Calculated properties

C$_{28}$H$_{22}$Cd$_{3}$O$_{20}$P$_{4}$ (P-1) was studied in r2SCAN+rVV10, where its elastic constant C$_{24}$ equals 11.2 GPa, its elastic constant C$_{25}$ equals -4.9 GPa, its elastic constant C$_{26}$ equals -1.9 GPa, its elastic constant C$_{34}$ equals 49.9 GPa, its elastic constant C$_{35}$ equals -25.8 GPa and its elastic constant C$_{36}$ equals -4.6 GPa.

CaMg$_{2}$MoN$_{4}$ (Pmn2$_{1}$) was studied in r²SCAN, where its elastic constant C$_{44}$ equals 49.7 GPa, its elastic constant C$_{55}$ equals 70.0 GPa and its elastic constant C$_{66}$ equals 61.9 GPa.

Within r²SCAN, BiCuO2 (Immm) (remark: elastically unstable) is found to have an elastic constant C$_{11}$ of 96.3 GPa, an elastic constant C$_{12}$ of 46.2 GPa, an elastic constant C$_{13}$ of 64.0 GPa, an elastic constant C$_{22}$ of 137 GPa, an elastic constant C$_{23}$ of 12.7 GPa and an elastic constant C$_{33}$ of 185 GPa.

Within r²SCAN, Mg2AlTi3S8 (R-3m) is found to have an elastic constant C$_{11}$ of 125 GPa, an elastic constant C$_{12}$ of 57.8 GPa, an elastic constant C$_{13}$ of 52.7 GPa, an elastic constant C$_{33}$ of 151 GPa, an elastic constant C$_{44}$ of 22.4 GPa and an elastic constant C$_{14}$ of 9.6 GPa.

C$_{18}$H$_{16}$BrN (P-1) was studied in r2SCAN+rVV10, where its elastic constant C$_{24}$ equals 0.8 GPa, its elastic constant C$_{25}$ equals -0.2 GPa, its elastic constant C$_{26}$ equals 0.5 GPa, its elastic constant C$_{34}$ equals 0.0 GPa, its elastic constant C$_{35}$ equals 2.3 GPa and its elastic constant C$_{36}$ equals -0.6 GPa.

SrY$_{2}$Zn$_{6}$ (P6/mmm) was studied in r²SCAN, where its elastic constant C$_{11}$ equals 114 GPa, its elastic constant C$_{12}$ equals 47.2 GPa, its elastic constant C$_{13}$ equals 45.3 GPa, its elastic constant C$_{33}$ equals 59.6 GPa and its elastic constant C$_{44}$ equals 24.9 GPa.

In$_{6}$S$_{7}$ (P2$_{1}$/m) was studied in r²SCAN, where its elastic constant C$_{44}$ equals 28.6 GPa, its elastic constant C$_{55}$ equals 14.1 GPa, its elastic constant C$_{66}$ equals 26.2 GPa, its elastic constant C$_{15}$ equals 1.9 GPa, its elastic constant C$_{25}$ equals 2.6 GPa and its elastic constant C$_{35}$ equals 3.0 GPa.

Ca$_{2}$ScGaS$_{5}$ (Cmc2$_{1}$) was studied in r²SCAN, where its elastic constant C$_{11}$ equals 136 GPa, its elastic constant C$_{12}$ equals 29.7 GPa, its elastic constant C$_{13}$ equals 26.4 GPa, its elastic constant C$_{22}$ equals 85.1 GPa, its elastic constant C$_{23}$ equals 46.6 GPa and its elastic constant C$_{33}$ equals 73.0 GPa.